{"formula": "monoclinic AgAuO₄P₂", "sg": "Pm", "case": "superlattice with 1/1 periodicity", "xc": "HSE06+D3", "mean separation ⟨d⟩ between gold and its 2 closest neighbors [Å]": 2.169, "mean separation ⟨d⟩ between silver and its 2 closest neighbors [Å]": 2.210}